First-principles data

When the 119Sn Mössbauer spectrum of LaCoSn₃ [I4mm] is calculated with r2SCAN meta-GGA, the average Mössbauer isomer shift (IS) referenced to CaSnO₃ or SnO₂ is 2.07 mm/s.